Formula & Space group & Method & Remark & Result \\
\hline
orthorhombic PrO(NO3) & Aem2 & DFT-HSE06 & 4f levels left out & theoretical direct gap Eg^dir 4.84 eV \\
MgSeO4 & Imma & DFT-HSE06 & - & theoretical direct gap Eg^dir 5.24 eV; ρ_calc 3.85 g cm⁻³; energy above the lowest-energy combination of other phases 38 meV/atom \\
ZnGa3ON3 & P1 & DFT-HSE06 & - & theoretical direct gap Eg^dir 0.85 eV; bandgap calculated with spin–orbit coupling (SOC) 0.85 eV; theoretical direct gap Eg,dir with spin-orbit coupling included 0.85 eV \\
triclinic C3H8N10O4 & P-1 & r²SCAN+rVV10 & - & theoretical direct gap Eg^dir 1.97 eV \\